{"formula": "Ni3Rh5", "sg": "Cmmm, #65", "xc": "PBEsol", "unit-cell volume [Å³]": 199.8, "number of atoms in the cell": 16, "volume per atom [Å³]": 12.49}
{"formula": "Ga2NAs", "sg": "P3m1, #156", "xc": "PET-MAD-S 1.6 (machine-learned potential)", "cell volume V (4 atoms) [Å³]": 66.74, "volume per atom [Å³]": 16.69}
{"formula": "Hg4Se3Te", "sg": "Cm, #8", "xc": "PET-MAD-S 1.6 (machine-learned potential)", "cell volume [Å³]": 499.3, "number of formula units Z": 2, "volume per atom [Å³]": 31.21}
{"formula": "CrNi9Al2", "sg": "P4/mmm", "xc": "r2SCAN", "volume of the conventional unit cell (12 atoms) [Å³]": 131.0}
{"formula": "Pd6PtAg", "sg": "P4/mmm, #123", "xc": "r2SCAN", "unit-cell volume [Å³]": 122.0, "number of formula units Z": 1}
{"formula": "NbRu2", "sg": "I4/mmm, #139", "xc": "r2SCAN", "cell volume (6 atoms) [Å³]": 90.81, "volume per atom [Å³]": 15.14}
{"formula": "Sr(VO)2(PO4)2", "sg": "Fdd2, #43", "xc": "r2SCAN+U", "unit cell volume [Å³]": 1380, "number of formula units Z": 8, "volume per atom [Å³]": 11.50}
{"formula": "AuIn15Se16S8", "sg": "Cm", "xc": "r2SCAN+rVV10", "unit cell volume (80 atoms) [Å³]": 2566}